First-principles data

Compound, Space group, Case, Method, "Magnetic ions' share of the states at the poorer edge of the gap by DMFT, taken as 0 if there is no gap or a wide band sets it [%]"
orthorhombic V₂Pd₇Te₂, "Amm2, orthorhombic", "double counting: fixed, bands: pbesol, kelvin: 600", PBEsol+DMFT at 600 K with a fixed double counting, 0.00
Li2BaFeAlAs2P, Pmmn, "double counting: fixed, bands: r2scan, kelvin: 600", r²SCAN+DMFT at 600 K with a fixed double counting, 0.00
tetragonal Ti₄MoN₄, "I4/m, tetragonal", -, PBEsol+DMFT at 600 K, 0.00
orthorhombic Nb₆Mo₅Rh, "Immm, orthorhombic", "u: 2.5, j: 0.51, double counting: fixed, kelvin: 600", "PBEsol+DMFT at 600 K with U = 2.5 eV, J = 0.51 eV and a fixed double counting", 0.00